Computed values

r2SCAN+rVV10 run on Rb4La3PuSe8 (R-3m) finished: electron density-of-states effective mass = 8.6 m_0, effective conduction band density of states (300 K) = 6.3e+20 per cm³, energy separation to the next conduction band of the same spin = 0.00 eV, E_CBM(opposite spin) − E_CBM = 0.68 eV, hole DOS mass mdh = 12 m_0, NV (300 K) = 1.1e+21 per cm³
r2SCAN+rVV10 run on RbErS2(10-11)/Si(100) stack, fit 2 finished: work of separation W_sep = 1.07 J/m^2, smallest cross-interface atomic separation = 2.19 Å, dipole-induced potential shift at the interface = -2.47 eV
hybrid DFT (HSE06) run on Bi2Ba4O (I4mm) finished: computed band-gap energy = 1.07 eV
SevenNet-l3i5 (machine-learned potential) run on SrTiPt (P4/nmm) finished: elastic stiffness coefficient c44 = 15.96 GPa, Hill-averaged Poisson ratio = 0.434, longitudinal sound velocity vl (polycrystalline) = 2.954 km/s, shear sound speed (polycrystalline) = 1.008 km/s, θD from the mean sound velocity = 118.0 K
AMSET, without screening, in r2SCAN with spin-orbit coupling run on AlZnSbTe (R3m), temperature: 600, carriers: electrons, doping: 19 finished: S (AMSET, ne = 10¹⁹ cm⁻³, T = 600 K) = -380 μV K⁻¹
hybrid DFT (HSE06) run on Ca3MnO4 (C2/m) finished: magnitude of the largest Mn magnetic moment within atomic spheres = 4.35 Bohr magnetons
DFT (r2SCAN) run on AlMgCsF6 (Imma) finished: computed band-gap energy = 8.06 eV
DFT-PBEsol run on ZrB2 (P-3m1), Y substituting for Zr, 1 in 18 finished: ΔE_sub = 1.24 eV
r2SCAN+rVV10 shifted to the HSE06 gap run on Ba2SiP4 (Pnma) finished: computed absorption onset energy minus bandgap = 0.23 eV, direct absorption onset at α = 10 μm⁻¹ = 2.28 eV, direct optical absorption coefficient α at λ = 589 nm = 4.1 per μm, ideal solar conversion efficiency of a 0.5 micron thick PV cell without phonon-assisted absorption = 20.3 %
hybrid DFT (HSE06) run on GaY5Se4 (I4/m) finished: computed band-gap energy = 0.00 eV
DFT (r2SCAN) run on Al2Nb5Sb (I4/mcm) finished: ε2^inter(0.5 eV) = 73, ε2^inter(0.75 eV) = 52, ε2^inter(1 eV) = 39, ε2^inter(1.25 eV) = 29, ε2^inter(1.5 eV) = 24, ε2^inter(2 eV) = 21
r2SCAN+U run on WP2O7 (P21) finished: modulus of the W atomic spin moment with SO coupling = 0.94 Bohr magnetons, net spin moment with SOC = 1.95 μB per formula unit
r2SCAN+U run on CrLi4GeO6 (C2) finished: energy above the hull (EAH) = 18 meV per atom, density = 4.09 g/cm^3
DFT (r2SCAN) run on Ti4LaBa2TlO12 (Amm2) finished: net magnetic moment μ = 0.00 μ_B/atom
DFT (r2SCAN) run on PdCaF4 (I4/mcm) finished: conduction-band Fröhlich electron–phonon coupling constant = 4.92, electron polaron binding energy = 267 meV, effective longitudinal optical phonon frequency = 51 meV
r2SCAN+rVV10 shifted to the HSE06 gap run on HgGa4Sb4Te (R3m) finished: ordinary index no at 589 nm (E ⊥ c) = 4.50, refractive index along the c axis at 589 nm = 5.04
r2SCAN+rVV10 run on YSc3Te2 (C2/m) finished: 4d orbital population per Y atom (occupied states) = 2.3, 3d orbital population per Sc atom (occupied states) = 1.9, mean energy of the filled scandium 3d states measured from the Fermi level = -1.17 eV, 5s orbital population per Te atom (occupied states) = 1.7, mean energy of the filled tellurium 5s states measured from the Fermi level = -12.49 eV, 5p orbital population per Te atom (occupied states) = 4.6
hybrid DFT (HSE06) run on FeLaSi3 (I4mm), -4.5% [110] uniaxial strain finished: computed band-gap energy = 0.00 eV
r2SCAN+rVV10 run on W2ZrTa3C3 (P3m1) finished: formation energy from the elements = -0.47 eV atom⁻¹
RPA@r2SCAN run on ScYS2 (P4/mmm) finished: ΔE_mix vs. Fm-3m ScS and Fm-3m YS = 38.11 meV per atom
DFT (r2SCAN) run on TaBa2OS3 (Immm) finished: unscreened Drude plasma energy = 2.62 eV, smallest eigenvalue of the unscreened plasma frequency tensor = 0.58 eV, position of the lowest plasmon resonance = 1.54 eV, interband absorption edge = 1.13 eV, extent of the optically clear region above the plasmon energy = 0.80 eV, solar energy absorption of an opaque layer = 73 %
DD-RSH-CAM run on alpha-Al2S3 (P6_1) finished: computed lowest direct band-to-band transition energy minus band gap in DD-RSH-CAM = 0.00 eV
derived from HSE06, and from the study of self-trapping (r2SCAN, with the carrier's self-interaction removed), with any spin-orbit correction run on Rb2KGaO(O2)2 (P-1) finished: computed band gap (including any spin-orbit correction) minus the self-trapped hole level depth = 1.91 eV
DFT (r2SCAN) run on GaRuV2 (F-43m) finished: real relative permittivity (n² − k²) at 633 nm = 23, ε″(633 nm) = 35